Computed values

## tetragonal LiNaSe (P4/nmm, No. 129)
PET-OMat-S+D3(BJ) (machine-learned potential) results
cell volume (6 atoms): 113.4 Å³

## BaPt5In2 (Imm2)
r2SCAN meta-GGA results
cell volume (16 atoms): 325.6 Å³